Ag7Ga in Fm-3m; DFT-r2SCAN; reflectance (450 nm): 81 %; reflectance (550 nm): 83 %; reflectance (633 nm): 85 %; reflectance (650 nm): 85 %
K3AsO3Se in P21/m; DFT-r2SCAN; field gradient Vzz (As): 6.43 ×10²¹ V/m²; field gradient's asymmetry (As): 0.05; quadrupole coupling size (As): 48.4 MHz; highest NQR line (As): 24.2 MHz; field gradient Vzz (Se): 41.1 ×10²¹ V/m²; field gradient's asymmetry (Se): 0.04
LaAg3P2S8 in C2/c, N_{S} defect, 8f site at (0.14, 0.25, 0.31), most favorable growth conditions for the defect; r2SCAN with HSE06 band edges; formation energy with Fermi level at valence band top (charge +1): 2.98 eV; formation energy with Fermi level at valence band top (charge 0): 2.46 eV; formation energy with Fermi level at valence band top (charge -1): 3.18 eV
rhombohedral antimony(0001)/CaCu5-type YCo5(0001); r2SCAN+rVV10; work of separation: 2.54 J/m²; shortest distance across: 2.61 Å; contact potential: -0.39 eV
WPt5 in P-62m; DFT-HSE06 (remark: without LO-TO splitting); top optical phonon: 189 cm-1
melt-quenched amorphous 66.3SnO2·12.4Al2O3·21.3WO3; r2SCAN+rVV10 (remark: a learned potential made the glass; this method failed its lab check; its conductivities tend to be low); Allen-Feldman thermal conductivity (600 K): 0.831 W/(m K)
YNi2Al in R-3m; DFT-r2SCAN; electrons per atom (filled shells, Y 4d): 2.1; band centre from the Fermi level (filled shells, Y 4d): -2.40 eV; electrons per atom (filled shells, Ni 3d): 8.9; band centre from the Fermi level (filled shells, Ni 3d): -1.92 eV; electrons per atom (filled shells, Al 3p): 2.5; band centre from the Fermi level (filled shells, Al 3p): -2.98 eV
LiAlB14 in Imma, at 600 kelvin; DFT-r2SCAN; frequency below which heat is carried in 100 nm grains (90%): 668 cm-1
NaSiAsS in Amm2; r2SCAN+rVV10; net moment: 0.00 μB/atom
C9H10ClNO in P-1; r2SCAN+rVV10; shear modulus: 4.6 GPa; Young's modulus: 12.2 GPa; Poisson ratio: 0.32; density: 1.48 g/cm³; hydrostatic bulk modulus: 10.9 GPa; universal anisotropy index: 8.7
Zr3Rh7Si4 in C2/m; DFT-r2SCAN; nearest neighbours (Rh–Si): 2.34 Å; nearest neighbours (Zr–Si): 2.75 Å; nearest neighbours (Zr–Rh): 2.85 Å
(NH4)2MoO4 in C2/m; r2SCAN+rVV10; distance to the next valence band: 0.07 eV
MgCu2-type GdAl2; r2SCANh; energy of formation: -0.57 eV/atom
DyCd2 in P6/mmm; DFT-r2SCAN; volume: 24.0 Å³/atom
HfRhSi in Pnma, neutral Hf vacancy, Hf-rich; DFT-r2SCAN; defect formation energy: 3.76 eV
W2Co3Al in Cmmm; PET-OMat-S (machine-learned potential); shear modulus (Hill average): 90.26 GPa; Young's modulus (Hill average): 240.0 GPa; Poisson's ratio (Hill average): 0.330; longitudinal speed of sound in a polycrystal: 5.339 km/s; transverse speed of sound in a polycrystal: 2.692 km/s; elastic Debye temperature: 385.2 K
ordered Hg0.25Cd0.5Zn0.25Se in I-4; r2SCAN+rVV10; net moment: 0.00 μB/atom
TiNb3B4 in Pmm2; DFT-r2SCAN; calculated band gap: 0.00 eV
Cu3Cr2O8 in P-1; r2SCAN+U; energy of formation: -1.30 eV/atom
F-43m BN(110) on Fm-3m PbSe(110); r2SCAN+rVV10; work of separation: 0.47 J/m²; shortest distance across: 2.40 Å; interface dipole: 0.83 eV
LaSc3Fe in Pm-3m; DFT-r2SCAN; reflectance (450 nm): 58 %; reflectance (550 nm): 58 %; reflectance (633 nm): 56 %; reflectance (650 nm): 55 %
C4H8CuN4O8 in C2/c; r2SCAN+rVV10 shifted to the HSE06 gap; onset of direct absorption at 1 per μm: 4.11 eV; calculated onset above band gap: 0.02 eV; onset of direct absorption at 10 per μm: 6.33 eV; direct absorption at 589 nm: 0.00 per μm; efficiency of an ideal solar cell 0.5 μm thick by direct absorption: 0.0 %
Y2FeAl3 in R-3m; DFT-r2SCAN; site moments (Fe): 2.86 μB
ZrPd2Cu in Pmmn; DFT-r2SCAN; mean Bader basin volume (Zr): 12.8 Å³; mean Bader basin volume (Pd): 18.0 Å³; mean Bader basin volume (Cu): 13.4 Å³
AlGeP in P3m1, v_{Ge} defect, on the 1c lattice site with fractional coordinates 2/3, 1/3, 0.65; r2SCAN with HSE06 band edges (remark: further charges may be stable); zero phonon line (hole capture at charge -1): 0.75 eV; relaxation energy (hole capture at charge -1): 0.20 eV; mean phonon energy (hole capture at charge -1): 23 meV; lower bound on the Huang Rhys factor (hole capture at charge -1): 8.4; classical barrier to nonradiative capture (hole capture at charge -1): 0.38 eV; emission peak if radiative (hole capture at charge -1): 0.55 eV
CrP2O6 in C2/c; r2SCAN+U and HSE06; strongest infrared line: 886 cm-1; strongest infrared line's intensity: 1499 km/mol; total infrared intensity: 6915 km/mol; highest polar longitudinal frequency: 1340 cm-1
La4HfAs5 in I4; r2SCAN+rVV10; reflectance (450 nm): 38 %; reflectance (550 nm): 37 %; reflectance (633 nm): 37 %; reflectance (650 nm): 37 %
Sc2HfN2 in R-3m; DFT-r2SCAN; plasma frequency: 2.29 eV; rms Fermi velocity: 2.65 ×10⁵ m/s; resistivity times mean free path: 28.4 ×10⁻¹⁶ Ω m²; lowest plasma frequency: 1.58 eV; highest plasma frequency: 2.57 eV; resistivity times mean free path along best axis: 24.8 ×10⁻¹⁶ Ω m²
BaAuVTe3 in P21/m; r2SCAN+rVV10; mean Bader charge (Ba): 1.38 e; mean Bader charge (Au): -0.28 e; mean Bader charge (V): 1.18 e; mean Bader charge (Te): -0.76 e
SrMgAgSi2 in I-4m2; DFT-r2SCAN; absorption of a small sphere in water (400 to 700 nm): 14 μm²/μm³; absorption of a small sphere in water (700 to 1350 nm): 9.7 μm²/μm³
CsNa8Br in R3m; phonons alone in r2SCAN, at 300 K; mean free path of electrons at 300 K in r2SCAN: 16.9 nm
amorphous Si at 2.332 g/cm³; r2SCAN+rVV10 (remark: a learned potential made the glass); Cahill-Pohl minimum thermal conductivity at 300 K: 1.1 W/(m K); Cahill-Pohl minimum thermal conductivity at high temperature: 1.3 W/(m K); longitudinal speed of sound: 8.02 km/s; transverse speed of sound: 4.62 km/s